1. Mg7Hg8CdO16 [C2/m, monoclinic]: B3LYP calculated band gap 3.5 eV
2. (XeF2)(N2O4) [P-1]: HSE06 calculated band gap 3.9 eV
3. LaLu0.125Sc0.875O3 [Pnma, orthorhombic], random-alloy phase: HSE06 calculated band gap 5.9 eV
4. CsFeCl4 [Pnma, orthorhombic]: HSE06 calculated band gap 3.7 eV